First-principles data

With PET-OMat-S (machine-learned potential), we obtain for Sc2GeTe in R-3m a cell volume (hexagonal axes, 12 atoms) of 282.0 Å³.

With PBEsol, we obtain for Cu$_4$SnSiS$_6$ in Cm a unit cell volume of 438.5 Å³ and a number of atoms in the cell of 24.

Calculations on Mg$_3$Zn$_2$SSe$_4$ in C2 with PET-MAD-S 1.6 (machine-learned potential) yield a volume of the conventional unit cell (20 atoms) of 482.1 Å³.

Calculations on Ti2Al in I4/mcm with HSE06 yield a conventional cell volume (Z = 4) of 203.1 Å³.